Computed values

When a randomly mixed alloy of MoCrB in I4/mcm, tetragonal is calculated with r2SCAN, the cell volume per atom is 11 Å³/atom.
We ran r2SCAN+rVV10 and r2SCAN on Sr3SnS4 in Pmm2 (remark: signs depend on the cell's orientation) and found that its e$_{15}$ component of the piezoelectric stress tensor is 0.81 C m⁻², its e$_{24}$ component of the piezoelectric stress tensor is -0.22 C m⁻², its e$_{31}$ component of the piezoelectric stress tensor is 0.07 C m⁻², its e$_{32}$ component of the piezoelectric stress tensor is -0.11 C m⁻² and its e$_{33}$ component of the piezoelectric stress tensor is 0.52 C m⁻².
When Rb$_2$LiPO$_4$ in Cmc2$_1$, orthorhombic is calculated with r2SCAN, the m$_e$* along b is 0.42 m₀, the conduction-band effective mass along a is 0.50 m₀ and the electron effective mass m$_e$* along the c direction is 0.51 m₀.
When Zn$_4$As$_2$IBr in I$\bar{4}$, tetragonal (-1.6% biaxial strain in the (100) plane) is calculated with LDA, the strain energy E$_s$ is 2.242 meV per atom and the mean in-plane stress (negative in compression) is -0.901 GPa.